Computed values

Task: estimate the HSE06 hybrid DFT result for Y3Fe3Bi in P6_3/m, #176.
Answer: theoretical band gap E_g 0.00 eV

Q: What does SOGGA11-X give for Cd6S2SeTe3 in P3m1, #156 (-1% uniaxial strain along [0001])?
A: The theoretical band gap E_g is 2.55 eV.